Crystal, Symmetry, System, Theory, Strain-induced change in total energy [meV/atom], Average in-plane stress (σxx + σyy)/2 (tensile > 0) [GPa]
Na2ZrSeO6, "R-3, rhombohedral", -2% isotropic strain within the (0001) plane, PET-OMat-S (machine-learned potential), 8.209, -5.831